DFT results

Cu2CdGeTe2Se2 (space group Fmm2), Ge vacancy by r2SCAN+rVV10 with HSE06 band edges → unpaired electron number in the q = -2 state 2, unpaired electron number in the q = -3 state 1
MnRh5B2 (space group Immm) by r²SCAN → avg. Bader vol. (Mn) 11.4 Å3, avg. Bader vol. (Rh) 14.9 Å3, avg. Bader vol. (B) 6.2 Å3
FeVTe2 (space group Pmna) by HSE06 → calculated smallest direct gap 0.30 eV
MgRu2Sb2 (space group I4/mmm) by r²SCAN → distance between the nearest ruthenium and antimony atoms 2.55 angstrom, distance between the nearest magnesium and antimony atoms 3.42 angstrom
strontium metaphosphate (SrP2O6) (space group P21/c) by r²SCAN → electron band mass 0.53 m_e
non-crystalline Ta0.92Nb0.08O2.5 by r²SCAN (remark: a learned potential made the glass) → static relative permittivity 18.985
Cs2SiP2 (space group Ibam) by LDA → enthalpy of formation -0.6 eV atom⁻¹
Sr2AuP (space group Fm-3m) by AM05 (remark: doubtful: it includes the strain energy of another functional's geometry) → enthalpy of formation -0.9 eV atom⁻¹
Mg2InSn2 (space group P4/mbm), 119Sn Mössbauer spectrum by r²SCAN → Sn IS vs. CaSnO3 or SnO2 2.40 mm/s, quadrupole splitting (QS) at the Sn site 1.15 mm/s, tin electric field gradient (V_zz) -13.2 ×10²¹ V/m², EFG asymmetry parameter η at the Sn site 0.57
ScPdPtCu (space group I-4m2) by r²SCAN → cell volume per atom 15 Å^3/atom
Sc3FeO6 (space group Cmc21), spins ferromagnetic by r²SCAN → unit cell dimension a 8.302 angstrom, b lattice parameter 10.42 angstrom, lattice constant c 5.158 angstrom, calculated density 4.269 g/cm3, mean NN distance 1.974 angstrom
IGZO (InGaZnO4) (space group P2/m), lithium–lithium complex (Li_Zn–Li_Zn), an ordered alloy by PBE0 → E(−/2−) - E_VBM 1.62 eV
film of tetragonal MgSiAs2(001) on tetragonal AlInAs2(001) [zincblende (100)], coincidence cell 2 by HSE06 (remark: not checked against measurements) → barrier height for holes going from MgSiAs2 to AlInAs2 -0.15 eV, barrier height for electrons going from AlInAs2 to MgSiAs2 0.18 eV
RbLiSe (space group P4/nmm), +2.4% uniaxial strain along [100], other dimensions held by rev-vdW-DF2 → minimum optical phonon frequency ω_min at the Γ point (imaginary modes negative) 64.63 cm^-1
CdZnS2 (space group P-4m2), sulfur interstitial, in the growth that favours it most by r2SCAN with HSE06 band edges → defect formation energy at mid-gap 1.50 eV
Ca6SnO8 (space group Fm-3m), tin-on-calcium antisite by DD-RSH-CAM (remark: further charges may be stable) → E(2+/0) - E_VBM 4.45 eV, E_CBM - E(2+/0) 2.09 eV
ordered zinc-blende SiGe, carbon hopping between interstitial positions, net charge 0 by RPA+ on HSE06's orbitals → energy barrier for migration in three dimensions 0.79 eV
LaMg9Pd3 (space group C2/m) by r²SCAN → elastic tensor component C11 121 GPa, elastic tensor component C12 28.4 GPa, elastic tensor component C13 37.4 GPa, elastic tensor component C22 87.3 GPa, elastic tensor component C23 52.7 GPa, elastic tensor component C33 95.0 GPa
Ag4SnSb (space group C2/m) by r²SCAN → minimum optical phonon frequency ω_min at the Γ point (imaginary modes negative) 33.29 cm^-1
Zr2Fe12P7 (space group P-6) by r²SCAN → total magnetic moment per atom 0.0 μ_B/atom
Fe6Ga2B (space group P-62m) by PBEsol+DMFT at 600 K with a fixed double counting, paramagnetic → paramagnetic DMFT band gap 0.0 eV, largest DMFT instantaneous local moment m_inst along the spin quantisation axis 2.35 Bohr magnetons, DMFT long-time local moment along one axis in the paramagnetic state, maximum over sites 1.85 Bohr magnetons
Sr5In2Bi (space group I4/mcm) by r²SCAN → G-modulus 15.1 GPa, elastic modulus (E) 37.6 GPa, Poisson's coefficient ν 0.25, calculated density 4.70 g/cm3, inverse volume compressibility 24.5 GPa, A_U 1.3
Sr3Au4Al4 (space group I-43m) by r²SCAN (remark: metallic, and in good metals electrons carry most of the heat) → Pugh ratio (K/G) 4.12, longitudinal elastic wave velocity (v_l) 3.50 km/s, speed of sound (transverse waves) 1.50 km/s, average elastic wave velocity v_m 1.69 km/s, T_D 176 K, amorphous limit of the lattice thermal conductivity 0.44 W/m·K
FeV2Se5 (space group Cmcm) by r2SCAN+rVV10 → number of 3d electrons per iron atom in filled states 6.5, normalized first moment of the occupied Fe 3d projected density of states about E_F -3.22 eV, number of 3d electrons per vanadium atom in filled states 3.8, normalized first moment of the occupied V 3d projected density of states about E_F -1.96 eV, number of 4p electrons per selenium atom in filled states 4.4, normalized first moment of the occupied Se 4p projected density of states about E_F -2.95 eV